| formula | space group | theory | remark | result |
|---|---|---|---|---|
| ZnCdO₂ | P3m1 | PBEsol | - | unit cell volume 111.6 Å³; number of formula units Z 2; volume per atom 13.95 Å³ |
| TlGdS₂ | R-3m | PBEsol | - | unit cell volume (hexagonal axes) 306.5 Å³; number of formula units Z 3 |
| Ba₃PCl₃ | Pm-3m | r2SCAN | - | unit cell volume 261.3 Å³; number of formula units Z 1 |
| CuBa | P6₃/mmc | r²SCAN+rVV10 | - | unit cell volume (8 atoms) 278.6 Å³; volume per atom 34.82 Å³ |
| Pb₄SnGe₅ | Imm2 | SCAN | - | unit cell volume (20 atoms) 623.4 Å³; volume per atom 31.17 Å³ |
| Au₄KSi | Cmcm | r2SCAN | - | unit cell volume 529.9 Å³; number of atoms in the cell 24 |
| Pt₂Ni | Fm-3m | r2SCAN | doubtful | unit cell volume (Z = 4) 187.3 Å³ |
| Ni₂LuGe₂ | I4/mmm | r2SCAN | - | unit cell volume (10 atoms) 154.1 Å³; volume per atom 15.41 Å³ |
| SbGaNAs | R3m | PBE+D3(BJ) | - | unit cell volume (hexagonal axes) 231.8 Å³; number of atoms in the cell 12 |
| Y₂O₂Te | I4/mmm | r²SCAN+rVV10 | - | unit cell volume 189.5 Å³; number of formula units Z 2; volume per atom 18.95 Å³ |
| C₈H₁₉N₃O₂SSn₂ | P-1 | r²SCAN+rVV10 | - | unit cell volume (Z = 2) 719.6 Å³ |
| Ga₃YTe₄ | I422 | SevenNet-0 (machine-learned potential) | - | unit cell volume (16 atoms) 449.5 Å³ |